B2NbZr (Amm2) / r2SCAN / volume of the conventional unit cell: 99.60 Å³ / number of formula units Z: 2
scheelite-type BaWO4 (I41/a) / PBEsol / cell volume: 395.0 Å³ / number of formula units Z: 4
AlB2-type chromium diboride / MS2 / unit cell volume: 23.16 Å³ / number of formula units Z: 1
V3Co2Ru6Zn (P-3m1) / r2SCAN / conventional cell volume: 157.4 Å³ / number of atoms in the cell: 12
Cu12Ge5PbS24Zn6 (P1) / r2SCANh / cell volume (48 atoms): 907.7 Å³
GeIn2S (I-42d) / r2SCAN+rVV10 / unit cell volume: 438.2 Å³ / number of atoms in the cell: 16
Mg5Pt6Ti (Immm) / r2SCAN / cell volume: 372.2 Å³ / number of atoms in the cell: 24
AlCl2CrO2 (Pmm2) / rVV10 / unit-cell volume: 93.60 Å³ / number of formula units Z: 1